Calculated properties

| Formula | Symmetry | Theory | Result |
|---|---|---|---|
| Pt2AgB | Cmmm, No. 65 | r2SCAN meta-GGA | cell volume 117.8 Å³; number of formula units Z 2 |
| Rh7Au2 | P-31m, No. 162 | GGA-PBEsol | cell volume (9 atoms) 128.4 Å³; volume per atom 14.27 Å³ |
| Sr5VSb4 | P1, No. 1 | r2SCAN meta-GGA | cell volume (60 atoms) 2022 Å³ |
| Na3MoN3 | Cc, No. 9 | r2SCAN+rVV10 | cell volume (56 atoms) 831.6 Å³ |
| La2CuAl6Si4 | R-3m, No. 166 | GGA-PBEsol | cell volume (hexagonal axes, 39 atoms) 776.2 Å³; volume per atom 19.90 Å³ |
| Ti2Nb4Al3C3 | C2/c | r2SCAN meta-GGA | cell volume (48 atoms) 685.4 Å³; volume per atom 14.28 Å³ |
| LaAgCdF6 | P42nm, No. 102 | r2SCAN meta-GGA | cell volume 316.8 Å³; number of atoms in the cell 18; volume per atom 17.60 Å³ |
| MnMoF6 | R-3, No. 148 | GGA-PBE | cell volume (hexagonal axes) 382.1 Å³; number of atoms in the cell 24; volume per atom 15.92 Å³ |
| Kr | Fm-3m | rVV10 | cell volume 169.5 Å³; number of atoms in the cell 4 |
| Ag3Tl2BiO6 | C2/m, No. 12 | GGA-PBEsol | cell volume 402.3 Å³; number of atoms in the cell 24 |
| PtCuAgZn | P4mm, No. 99 | vdW-DF3-opt2 | cell volume (4 atoms) 57.14 Å³ |
| ZrNi2Sn | P63/mmc, No. 194 | GGA-PBEsol | cell volume (8 atoms) 124.5 Å³ |
| Nb2VAu2 | Fmmm, No. 69 | HSE06 hybrid DFT | cell volume (Z = 4) 332.7 Å³ |
| Li2EuSiO4 | P3121, No. 152 | r2SCAN meta-GGA | cell volume 269.3 Å³; number of formula units Z 3 |
| MgNiMnO4 | Cmmm | r2SCAN+U | cell volume 287.0 Å³; number of atoms in the cell 28; volume per atom 10.25 Å³ |
| TiNbAl2 | Cmmm, No. 65 | GGA-PBEsol | cell volume 128.5 Å³; number of formula units Z 2 |
| cubic K3ScF6 | - | r2SCAN meta-GGA | cell volume (40 atoms) 718.0 Å³ |
| hypodiboric acid | P21/c, No. 14 | PBE+D3 | cell volume (Z = 4) 365.2 Å³ |
| HfSnO4 | P4/mmm, No. 123 | WC | cell volume (Z = 1) 65.29 Å³; volume per atom 10.88 Å³ |
| Lu2GaAlO6 | P21/c, No. 14 | HSE06 hybrid DFT | cell volume (20 atoms) 206.2 Å³ |
| InNiSe2 | P-6m2, No. 187 | r2SCAN meta-GGA | cell volume (4 atoms) 87.35 Å³ |
| KScSe2 | R-3m, No. 166 | mBEEF | cell volume (hexagonal axes, Z = 3) 319.7 Å³ |
| BiCl | C2/m | r2SCAN+D4 | cell volume (Z = 8) 511.7 Å³; volume per atom 31.98 Å³ |
| TmEu2ReC7 | Cmcm, No. 63 | PBE+U | cell volume 549.6 Å³; number of formula units Z 4; volume per atom 12.49 Å³ |